Calculated properties

MgMnTeO6 in P-31c, #163 | r²SCAN+U | vib. entropy (50 K) 4.5 J/(mol K) | vib. entropy (100 K) 23.4 J/(mol K) | vib. entropy (200 K) 78.3 J/(mol K) | vib. entropy (298 K) 132.3 J/(mol K) | vib. entropy (600 K) 261.0 J/(mol K) | vib. entropy (1000 K) 368.1 J/(mol K)
Ti2IrRhSb2 in P-4m2 | r²SCAN | direction-averaged CLTE at room temperature 6.750 ppm/°C | mode-averaged Grüneisen parameter at room temperature 1.646 | constant-pressure heat capacity (Cp) at room temperature 140.70 J/(mol K) | standard entropy at 298.15 K 183.90 J/(mol K)
La2RhIrB2N2 in P-4m2, #115 | r²SCAN | energy above the convex hull 0.0 meV/atom | cohesion energy 6.55 eV per atom | D(E_F) 0.19 per eV per atom | unenhanced Sommerfeld coefficient γ 3.52 mJ/(mol K²) | ρ_calc 9.14 g/cm^3 | E_form (SOC) -1.244 eV per atom
Ru3Co4Sn2 in P-3m1 | PBEsol+DMFT (remark: not the ground state) | Sommerfeld coefficient 62.901 mJ/(mol K²)
B19 VPt in Pmma | PBEsol+DMFT | Sommerfeld coefficient 6.556 mJ/(mol K²)
Pd5CdSb in P4/mmm | r²SCAN, harmonic | ratio of upper to lower edge energy of the lowest-energy phonon gap with the r2SCAN meta-GGA (taken as 1 if gapless) 1 | r2SCAN zero-point vibrational energy 24.1 meV/atom | entropy of lattice vibrations at 298 K at the r2SCAN level 274.4 J/(mol K)
SrRuO3 in P6_3/mmc, #194, double counting: following, bands: pbesol, kelvin: 600 | PBEsol+DMFT at 600 K, paramagnetic | paramagnetic DMFT band gap 0.0 eV | DMFT quasiparticle mass enhancement m*/m_b 1.84 | γ per formula unit (DMFT) 21.0 mJ/(mol K²) | maximum persistent local moment μ_loc (one Cartesian component, paramagnetic DMFT) 0.70 Bohr magnetons | largest instantaneous local magnetic moment along one axis from DMFT 1.65 Bohr magnetons [experiment: SrRuO3 (Pnma): Sommerfeld coefficient = 33 mJ/(mol K²); SrRuO3 (phase not stated): band gap = 0 eV (metallic, no gap)]
amorphous B70Si16Al14 oxide | r²SCAN+rVV10 (remark: a learned potential made the glass; the cells have voids) | vibrational entropy at 300 K 1.66 k_B per atom | zero-point energy 120 meV/atom
CuAl2 alloyed with Pb at 6 of 16 Al positions | r²SCAN (remark: it fails the test of stability) | reaction volume change ΔV/V_0 (elements → compound) 4.64 % | heat of formation (ΔH_form) 0.0470 eV/atom | energy relative to competing phases 0.21 eV/atom
Sr3Zn3In in Cmcm, #63 | r²SCAN | energy above the convex hull 16 meV/atom | cohesion energy 2.06 eV per atom | D(E_F) 0.45 per eV per atom | unenhanced Sommerfeld coefficient γ 7.49 mJ/(mol K²) | ρ_calc 4.78 g/cm^3
ZnGeO3 in C2/c, #15 | r²SCAN | vib. entropy (50 K) 6.0 J/(mol K) | vib. entropy (100 K) 24.0 J/(mol K) | vib. entropy (200 K) 63.5 J/(mol K) | vib. entropy (298 K) 97.0 J/(mol K) | vib. entropy (600 K) 170.5 J/(mol K) | vib. entropy (1000 K) 230.5 J/(mol K)
NbSe2Br2 in C2/m, #12 | r²SCAN+rVV10 | vib. entropy (50 K) 24.5 J/(mol K) | vib. entropy (100 K) 67.5 J/(mol K) | vib. entropy (200 K) 135.5 J/(mol K) | vib. entropy (298 K) 181.0 J/(mol K) | vib. entropy (600 K) 265.0 J/(mol K) | vib. entropy (1000 K) 328.5 J/(mol K)
Ca3Ge3Si in C2/m, #12 | r²SCAN | energy above the convex hull 86 meV/atom | cohesion energy 3.78 eV per atom | D(E_F) 0.39 per eV per atom | unenhanced Sommerfeld coefficient γ 6.37 mJ/(mol K²) | ρ_calc 3.78 g/cm^3
CaMgCu2 in R-3m, #166 | r²SCAN | energy above the convex hull 69 meV/atom | cohesion energy 2.95 eV per atom | D(E_F) 0.45 per eV per atom | unenhanced Sommerfeld coefficient γ 4.24 mJ/(mol K²) | ρ_calc 3.84 g/cm^3
LuTlSe2 in R-3m, #166 | PBEsol | standard entropy at 298.15 K 186.92 J/(mol K)
Ni3IrPt4 in I4/mmm, #139 | PBEsol+DMFT | Sommerfeld coefficient 58.072 mJ/(mol K²)
ScPdZn in Cmcm, #63 | r²SCAN | energy above the convex hull 0.0 meV/atom | cohesion energy 3.94 eV per atom | D(E_F) 0.53 per eV per atom | unenhanced Sommerfeld coefficient γ 3.78 mJ/(mol K²) | ρ_calc 7.03 g/cm^3
amorphous Si20Ta25Zr55 | r²SCAN (remark: a learned potential made the glass) | total DOS at the Fermi level 0.82 per eV per atom | Sommerfeld constant from the bare density of states 2.3 ×10⁻⁴ k_B/K per atom
Cr2CoP3 in Pm, #6 | r²SCAN | energy above the convex hull 48 meV/atom | cohesion energy 4.15 eV per atom | D(E_F) 0.44 per eV per atom | unenhanced Sommerfeld coefficient γ 6.18 mJ/(mol K²) | ρ_calc 5.72 g/cm^3
LaNiP in P-6m2, #187 | r²SCAN | energy above the convex hull 19 meV/atom | cohesion energy 5.25 eV per atom | D(E_F) 0.44 per eV per atom | unenhanced Sommerfeld coefficient γ 3.12 mJ/(mol K²) | ρ_calc 6.60 g/cm^3
amorphous B–C–H (10 at.% B, 58 at.% C and 32 at.% H, density 2.536 g/cm³) | r²SCAN+rVV10 (remark: a learned potential made the glass; the glass is under strong stress) | vibrational entropy at 300 K 0.455 k_B per atom | zero-point energy 217 meV/atom
Ba2HfS4 in I4/mmm, #139 | r²SCAN+rVV10 | isochoric heat capacity C_V at T = 50 K 69.3 J/(mol K) | isochoric heat capacity C_V at T = 100 K 118.3 J/(mol K) | isochoric heat capacity C_V at T = 200 K 152.6 J/(mol K) | isochoric heat capacity C_V at T = 298 K 163.8 J/(mol K) | isochoric heat capacity C_V at T = 600 K 171.5 J/(mol K) | isochoric heat capacity C_V at T = 1000 K 173.6 J/(mol K)
LaRu4P12 in Im-3 | r²SCAN | energy above the convex hull 0.0 meV/atom | cohesion energy 4.88 eV per atom | D(E_F) 0.26 per eV per atom | unenhanced Sommerfeld coefficient γ 10.5 mJ/(mol K²) | ρ_calc 5.75 g/cm^3 [experiment: Sommerfeld coefficient = 44.4 mJ/(mol K²) (specific heat)]
NiHfAs2, (001) film, about 13 Å thick (on the ordered crystal's own axes) | PBEsol+DMFT | Sommerfeld coefficient 7.388 mJ/(mol K²)
NiB in I4_1/amd, #141 | PET-OMAD-S (machine-learned potential) | lowest zone-centre optic mode frequency (negative when imaginary) 138.2 cm⁻¹ | direction-averaged CLTE at room temperature 7.521 ppm/°C | mode-averaged Grüneisen parameter at room temperature 1.555 | constant-pressure heat capacity (Cp) at room temperature 37.42 J/(mol K) | standard entropy at 298.15 K 34.68 J/(mol K) [experiment: NiB (Cmcm): heat capacity = 34.63 J/(mol K) (298.15 K), standard entropy = 30.1 J/(mol K) (298 K)]
ScV3O9 in C2/c, #15 | r²SCAN+U, harmonic | high-to-low edge ratio of the lowest vibrational band gap in r2SCAN with a Hubbard U correction (1 if no gap exists) 1.12 | r2SCAN+U ZPE 75.3 meV/atom | vibrational entropy at 298 K (r2SCAN+U) 272 J/(mol K)
filled skutterudite LaRu4As12 | r²SCAN | vib. entropy (50 K) 37 J/(mol K) | vib. entropy (100 K) 150 J/(mol K) | vib. entropy (200 K) 366 J/(mol K) | vib. entropy (298 K) 517 J/(mol K) | vib. entropy (600 K) 802 J/(mol K) | vib. entropy (1000 K) 1017 J/(mol K)
CsCr3Te5 in C2/m, #12 | r²SCAN+rVV10 | energy above the convex hull 0.0 meV/atom | cohesion energy 3.37 eV per atom | D(E_F) 0.18 per eV per atom | unenhanced Sommerfeld coefficient γ 3.78 mJ/(mol K²) | ρ_calc 5.96 g/cm^3 | E_form (SOC) -0.641 eV per atom
wurtzite AlSb in P6_3mc, #186 | r²SCAN, harmonic, at constant volume | C_V(298 K) from r2SCAN harmonic phonons 45.4 J/(mol K) [experiment: AlSb (zincblende, F-43m): heat capacity = 46.4 J/(mol K) (298.15 K)]
TaMoCo5Rh in P4/mmm, #123 | PBEsol+DMFT | Sommerfeld coefficient 27.008 mJ/(mol K²)
Ni7In3 in C2/m, #12 | PBEsol+DMFT | Sommerfeld coefficient 19.53 mJ/(mol K²)
α-PbO2-type MgH2, relaxed from Pca21 | PET-OMAD-S (machine-learned potential) | lowest zone-centre optic mode frequency (negative when imaginary) 177.8 cm⁻¹ | direction-averaged CLTE at room temperature 7.141 ppm/°C | mode-averaged Grüneisen parameter at room temperature 0.535 | constant-pressure heat capacity (Cp) at room temperature 35.61 J/(mol K) | standard entropy at 298.15 K 31.80 J/(mol K) [experiment: MgH2 (P42/mnm): heat capacity = 35.4 J/(mol K) (single crystal, 298 K), standard entropy = 31 J/(mol K) (298 K)]